Computed values

rhombohedral AlC₂Zr (R3̄m) was studied in PET-OMat-S (machine-learned potential) (remark: without LO-TO splitting), where its highest Γ-point phonon frequency equals 583 cm-1.
Hg2WO4 (C2/c) was studied in HSE06 hybrid DFT, where its calculated energy band gap equals 2.8 eV.
Within GGA-PBEsol, body-centered cubic Mo (+2.25% shear strain between [110] and [001]) is found to have a room-temperature resistivity of 5 μΩ cm. In the lab, unstrained Mo (bcc, Im-3m) shows a resistivity of 5 μΩ cm (298 K).
Within GGA-PBEsol, tetragonal Al₃P₂Sb (I4̄m2) (+1.6% biaxial strain in the (001) plane) is found to have an average electron effective mass of 0.34 m₀.
TbSc4S5 (R-3m) was studied in PBEsol with the coupling to phonons, where its Sommerfeld coefficient equals 19.40 mJ/(mol K²).
Ti3HgO (Pm-3m) was studied in r2SCAN meta-GGA, where its maximum atomic magnetic moment μ_max equals 0.63 μB and its absolute value of the spin polarization at E_F equals 0.0 %.
CaZn2As2 (P-3m1) (at 6 GPa) was studied in GGA-PBEsol, where its wavenumber of the lowest-lying optical phonon at the Brillouin zone centre (negative if imaginary) equals 75.69 cm-1, its Tr(κ_L)/3 at 300 K equals 6.595 W/mK, its lattice thermal conductivity κ_⊥ (normal to c) at 300 K equals 7.799 W/mK, its lattice thermal conductivity κ_L along c at 300 K equals 4.187 W/mK and its average lattice thermal conductivity of the isotopically pure crystal at 300 K equals 6.679 W/mK.
Within GGA-PBE, orthorhombic Al₂Ge₂Sc₃Ti₃ (Pmm2) is found to have a maximum atomic magnetic moment μ_max of 0.73 μB, a spontaneous magnetization of 0.00 T, an absolute value of the spin polarization at E_F of 0.0 % and a lowest energy among non-FM spin configurations, referenced to FM of -11 meV per magnetic atom.